When rhombohedral KYS2 (R-3m) (+2% biaxial strain in the (11-20) plane) is calculated with r2SCAN, the lowest optical phonon at the zone centre (negative if imaginary) is 94.34 cm⁻¹, the mean electronic relative permittivity is 4.357 and the long-wavelength refractive index (mean over directions) is 2.087.
When tetragonal YHfNi (P4/nmm) is calculated with PBEsol, the lowest optical phonon at the zone centre (negative if imaginary) is 79.99 cm⁻¹.
We ran rVV10 on trigonal TiSnPtSe6 (P312) (at 3 GPa) and found that its lowest optical phonon at the zone centre (negative if imaginary) is -52.76 cm⁻¹.
We ran vdW-DF on cubic hydrogen (H) (Pa-3) (at 4 GPa) and found that its lowest optical phonon at the zone centre (negative if imaginary) is 95.49 cm⁻¹.